Calculated properties

We ran r2SCAN on SnGe2O5 (P-1) and found that its magnetic moment per formula unit is 0.00 μB. When rock-salt CdS (Fm-3m) is calculated with HSE06+D3, the magnetic moment per formula unit is 0.00 μB. When hafnium fluoride (HfF4) (Pnma) is calculated with PBE, the total magnetic moment is 0.00 μB per formula unit. When K2ReI6 (P21/c) is calculated with r2SCAN, the total spin moment is 0.00 μB per formula unit. When RbSbO2 (C2/c) is calculated with r2SCAN, the net magnetic moment is 0.00 μB per formula unit. We ran r2SCAN on CdTeO3 (Pnma) and found that its net moment is 0.00 μB/formula unit. When thallium chromium oxide (Tl3CrO4) (Fmm2) is calculated with r²SCAN+U, the total magnetic moment per formula unit is 0.98 μB. We ran HSE06 on Mg3FeF8 (Cmmm) (remark: another spin order may be lower) and found that its total magnetic moment is 4.00 μB per formula unit. When Mg16Sb8N23F (P1) is calculated with r2SCAN, the total spin moment is 0.00 μB/formula unit. When Sn3VS4Te4 (C2) is calculated with PBEsol (remark: another spin order may be lower), the magnetic moment is 0.65 μB per formula unit. When cubic perovskite strontium ferrate(IV) (Pm-3m) is calculated with r2SCAN, the total spin moment per formula unit is 3.96 μB. When Mn2Ge (P63/mmc) is calculated with r2SCAN, the total spin moment is 0.00 μB per formula unit. When palladium beryllium iodide (Pd4BeI) (I4/mmm) is calculated with r2SCAN, the magnetic moment is 0.00 μB/formula unit. When mercury platinum sulfide (HgPt2S3) (P-3m1) is calculated with r2SCAN, the net moment m per formula unit is 0.00 Bohr magnetons. We ran r2SCAN on sodium copper telluride (NaCuTe2) (P4/nmm) and found that its total magnetic moment is 0.00 μB/formula unit. We ran r²SCAN+rVV10 on Sn8Zn4Cd3VSb16 (P1) (remark: the magnetic order is undecided) and found that its net moment m per formula unit is 2.99 Bohr magnetons.